Simulation summary

[MACE-MPA-0 (machine-learned potential)] CdHfN2 (R-3m): unit cell volume (hexagonal axes) = 155.2 Å³, number of atoms in the cell = 12, volume per atom = 12.93 Å³
[r2SCAN+rVV10] Co3LuB2 (P6/mmm, #191): unit cell volume (6 atoms) = 62.16 Å³